DFT results

## orthorhombic Tb6InSi2 (#71), (1 0 0) face
DFT (r2SCAN) results
work function Φ: 3.1 eV

## tetragonal Ir3GeTe (#129), (0 0 1) face
r²SCAN+rVV10 results
work function Φ: 4.1 eV

## orthorhombic V3CAs (#63), (1 3 0) face
DFT (r2SCAN) results
work function Φ: 4.3 eV

## cubic NiZnSb (#216), (1 0 0) face, terminated by a half layer of Ni, with ZnSb beneath
DFT (r2SCAN) results
work function Φ: 4.3 eV

## C15 HfMo2, (3 1 1) face, Mo-terminated, with Hf beneath
DFT (r2SCAN) results
work function Φ: 3.9 eV

## V4O9 (Pnma), (100) surface
DFT (r2SCAN) results
work function Φ: 6.4 eV

## tetragonal AuCu3 (#139), (1 0 0) face, 3.7 Å film
DFT (PBEsol) results
remark: doubtful
work function Φ: 5.0 eV

## rhombohedral Rb4PtAs2 (#166), (11-20) face, 8.7 Å film
hybrid DFT (HSE06) results
work function Φ: 2.4 eV

## orthorhombic DyCr6Ge6 (#38), (0 1 1) face, terminated by 2 Ge, with 2 Cr beneath
DFT (r2SCAN) results
work function Φ: 4.6 eV

## Ta2Mo3S10, neutral S-on-Mo antisite (site 3 of 3) in a sheet, 30-atom cell
HISS+SOC results
remark: doubtful: this k-mesh is coarse for a metal
work function Φ: 6.2 eV

## fcc Fe23B6, (1 0 0) face
DFT (r2SCAN) results
work function Φ: 4.4 eV

## monoclinic Pr3Mg7In4 (#12), (1 1 2) face
r²SCAN+rVV10 results
work function Φ: 3.8 eV